DFT results

| Crystal | Symmetry | Method | Result |
|---|---|---|---|
| AgMnF5 | C2/c | r²SCAN | density 4.20 g/cm³; energy above competing phases 33 meV/atom; cohesive energy 3.73 eV/atom |
| rubidium silver indium bromide Rb2AgInBr6 | I4/m | r²SCAN+rVV10 | density 4.58 g/cm³; energy above competing phases 2 meV/atom; cohesive energy 2.96 eV/atom |
| rubidium titanium chloride RbTiCl3 | P-6m2 | r²SCAN+rVV10 | density 3.21 g/cm³; energy above competing phases 37 meV/atom; cohesive energy 3.99 eV/atom |
| GdHBr | R-3m | r²SCAN+rVV10 | density 6.34 g/cm³; energy above competing phases 31 meV/atom; cohesive energy 4.04 eV/atom |
| intermetallic Zn2Ga | P-3m1 | r²SCAN | density 7.15 g/cm³; energy above competing phases 65 meV/atom; cohesive energy 1.86 eV/atom; states at Fermi level 0.25 per eV per atom |
| calcium vanadium oxide Ca2VO4 | I4/mmm | r²SCAN+U | density 3.84 g/cm³; energy above competing phases 23 meV/atom |
| KOH·4H2O | Cmm2 | r²SCAN+rVV10 | density 1.87 g/cm³; energy above competing phases 23 meV/atom; cohesive energy 3.57 eV/atom |
| intermetallic K2Au3 | P3_121 | r²SCAN | density 8.26 g/cm³; cohesive energy 2.67 eV/atom; states at Fermi level 0.307 per eV per atom |